Simulation summary

Calculations on the strontium cobalt arsenide SrCo5As3 [Cmcm] with r²SCAN yield an EFG Vzz (Sr) of 1.26 ×10²¹ V/m², a Sr-site field-gradient asymmetry parameter of 0.22, a Sr quadrupolar coupling magnitude of 9.32 MHz and a highest-frequency Sr NQR line of 1.55 MHz. With r²SCAN, we obtain for Ti4Ta2C3P3 [C2/c] a heat of formation of -1.1 eV/atom.